| formula | space group | functional | result |
|---|---|---|---|
| BaAu₂F₈ | #82 | r²SCAN | max. EO coefficient rij 1.28 pm/V; maximum n³r 5.49 pm/V; maximum electro-optic figure of merit n³r/ε (ε along the field) 1.04 pm/V |
| K2SrTh4Mg6P6N4S | I4/mmm | r2SCAN+rVV10 | weighted surface energy of the Wulff shape 0.52 J/m^2; area fraction of the dominant facet family in the Wulff shape 66 %; Wulff shape flatness 4.67; crystal elongation from the Wulff construction 1; sphericity of the Wulff shape 0.64; E_f of a 5 nm nanoparticle -1.240 eV/atom |
| Ag₄InSb | #216 | r²SCAN | DOS at the Fermi level 0.32 per eV per atom |
| Sr₃Sc(BO₃)₃ | #148 | r²SCAN | single-crystal elastic constant C15 11.7 GPa |